Sc2HfZr6 in C2/m by DFT-r2SCAN → density of states at the Fermi energy including spin-orbit interaction 1.07 per eV per atom, E_coh with spin-orbit coupling 5.25 eV atom⁻¹
CaPd2Zn10 in Fmmm by DFT-r2SCAN → Pd quadrupolar coupling magnitude 121 MHz, highest ν_NQR(Pd) 36.1 MHz
MoGa3 in C2/m by DFT-r2SCAN → E_f -0.1 eV atom⁻¹
EuMoO4F in P21/c by DFT-r2SCAN → bulk modulus B0 79 GPa
Ta7Nb11Te24 in Pm by rev-vdW-DF2 → E_f -0.4 eV atom⁻¹
Ba3La in I4/mmm by DFT (LDA) → near-Fermi-level density of states (DOS, window half-width ≈ 0.2 eV) 1.425 states/eV per atom, Fermi-surface average of vF 3.860 10⁵ m/s
Ba7Zr(BO3)6 in R-3, N atom occupying an O lattice site (NO), Wyckoff site 18f, x = 0.04, y = 0.15, z = 0.38, optimal growth conditions for forming this defect by r2SCAN with HSE06 band edges → midgap formation energy 1.58 eV
Pd2InMg in Fm-3m by DFT-PBEsol → E_f -0.7 eV atom⁻¹
Y4Ni6Al23 in C2/m by DFT-r2SCAN → avg. Bader vol. (Y) 15.7 Å³, avg. Bader vol. (Ni) 28.4 Å³, avg. Bader vol. (Al) 13.1 Å³
Al4C2SeS in I-4 by DFT-HSE06 → B (HSE06) 116 GPa, G_HSE06 70 GPa, Young's modulus calculated with HSE06 175 GPa
Nb2GaSb3 in P-4m2 by DFT-r2SCAN → optical reflectivity R at 450 nm 51 %, optical reflectivity R at 550 nm 48 %, optical reflectivity R at 633 nm 48 %, optical reflectivity R at 650 nm 49 %
CsRbSiSe2S in C2/m by r2SCAN+rVV10 shifted to the HSE06 gap → refractive index along the b axis at 589 nm 1.93, refractive index (589 nm, 60° from c) 2.06, 589 nm refractive index along an indicatrix axis inclined at 23° to a 2.10